## GeSi$_3$ (space group I$\bar{4}$2d)
HSE06 hybrid DFT results
unit cell volume: 331.7 Å³
number of formula units Z: 4

## YNiGaS4 (space group Pnma)
r²SCAN+rVV10 results
unit cell volume: 582.4 Å³
number of atoms in the cell: 28
volume per atom: 20.80 Å³

## Cr$_2$In (space group I4/mmm)
PET-OMat-S (machine-learned potential) results
unit cell volume (6 atoms): 88.83 Å³

## FePtNi (space group I4mm)
mBEEF results
unit cell volume (Z = 2): 74.94 Å³

## P$_2$TaNbO$_8$ (space group Immm)
DFT (PBE) results
unit cell volume (24 atoms): 235.7 Å³
volume per atom: 9.823 Å³

## Sr6Co2C6P5N (space group Pm)
HSE06 hybrid DFT results
unit cell volume (Z = 1): 436.9 Å³

## Ca2Cd3GeP2 (space group P63/mmc)
r2SCAN meta-GGA results
unit cell volume (16 atoms): 372.0 Å³

## Mg$_{12}$RuZn$_6$ (space group R$\bar{3}$)
r2SCAN meta-GGA results
unit cell volume (hexagonal axes, Z = 3): 1065 Å³

## Rh6CuAl5 (space group Cmmm)
r²SCAN+D3(BJ)-ATM results
unit cell volume (24 atoms): 311.7 Å³

## zinc diarsenide (space group I4$_1$22)
PET-OMat-S (machine-learned potential) results
unit cell volume (12 atoms): 267.4 Å³
volume per atom: 22.29 Å³

## KBeAs (space group C2/m)
r2SCAN meta-GGA results
unit cell volume (Z = 4): 293.3 Å³

## 4H-aluminium nitride (space group P6$_3$mc)
r2SCAN meta-GGA results
unit cell volume (8 atoms): 83.36 Å³

## K$_2$PbSb$_2$ (space group Ibam)
vdW-DF2 results
unit cell volume: 902.5 Å³
number of formula units Z: 4

## Cd$_3$S$_2$Se (space group I4/mmm)
DFT (PBEsol) results
unit cell volume (Z = 2): 245.8 Å³

## K$_3$IO (space group Pm$\bar{3}$m)
DFT (PBEsol) results
unit cell volume: 146.2 Å³
number of formula units Z: 1
volume per atom: 29.24 Å³

## Ga$_4$NPAs$_2$ (space group P$\bar{4}$m2)
HSE06 hybrid DFT results
unit cell volume: 151.0 Å³
number of atoms in the cell: 8
volume per atom: 18.87 Å³